Simulation summary

Calculations on Dy3PbB in Pm-3m, No. 221 (gap: HSE06, wavelength: 384, period: 106, width: 32, height: 158) with Meep, on r²SCAN yield a WGP ER (λ = 384 nm) of 46.6 dB and a wire grid polarizer transmission (384 nm) of 60 %.